Mg2STe [P3m1]; DFT-LDA; volume of the unit cell 107.1 Å³; number of formula units Z 1
FrNa2O4Ta [I-42m]; r2SCAN meta-GGA; volume of the unit cell 296.5 Å³; number of atoms in the cell 16
BrSY [Pmmn]; r2SCAN meta-GGA; volume of the unit cell 185.6 Å³; number of formula units Z 2
Ni5Sb [Cmmm]; r2SCAN meta-GGA; volume of the unit cell 141.8 Å³; number of atoms in the cell 12
Bi17O36PdY6 [P1]; r2SCAN meta-GGA; volume of the unit cell 1030 Å³; number of atoms in the cell 60
tetragonal tungstia [P4/nmm]; PET-OMat-S (machine-learned potential) (remark: doubtful); volume of the unit cell 114.8 Å³; number of atoms in the cell 8
Ba3Pt2Zn4 [C2/m]; r2SCAN meta-GGA; volume of the unit cell (Z = 2) 471.4 Å³
Cs6HfO8Rb2Sn [P21]; r2SCAN meta-GGA; volume of the unit cell (Z = 2) 914.0 Å³; volume per atom 25.39 Å³
Cu4In [I4/m]; r²SCAN+D4; volume of the unit cell 131.8 Å³; number of formula units Z 2
double perovskite Ba2HoO6Sb; r2SCAN meta-GGA; volume of the unit cell (Z = 4) 595.2 Å³; volume per atom 14.88 Å³
GaNiSn [I4mm]; PET-OMat-S (machine-learned potential); volume of the unit cell 108.3 Å³; number of formula units Z 2
W4Re3MoSn4 [Amm2]; r2SCAN meta-GGA; volume of the unit cell 439.4 Å³; number of atoms in the cell 24; volume per atom 18.31 Å³
Br5Cs2NW [I4mm]; HSE06 hybrid DFT; volume of the unit cell 649.6 Å³; number of formula units Z 2
zinc titanium nitride [Cc]; r2SCAN meta-GGA; volume of the unit cell 574.1 Å³; number of atoms in the cell 48; volume per atom 11.96 Å³
CsAcSeTe [R3m]; PET-OMat-S (machine-learned potential); volume of the unit cell (hexagonal axes) 516.1 Å³; number of formula units Z 3; volume per atom 43.01 Å³
B2C2Mg [Pnnm]; GGA-PBEsol; volume of the unit cell 91.53 Å³; number of formula units Z 2